Calculated properties

Sr2Ni6Sn in C2/m; r2SCAN; lattice constant b: 5.557 Å; density: 7.110 g/cm³; mean distance to the nearest neighbour: 2.521 Å; β of the conventional cell: 104.7 °